{"formula": "TaCo2Ir", "sg": "I-4m2", "xc": "r²SCAN", "conventional cell volume [Å³]": 106.5, "number of formula units Z": 2, "volume per atom [Å³]": 13.31}
{"formula": "olivine LiMgAsO4", "xc": "HSE06", "conventional cell volume (Z = 4) [Å³]": 303.5, "volume per atom [Å³]": 10.84}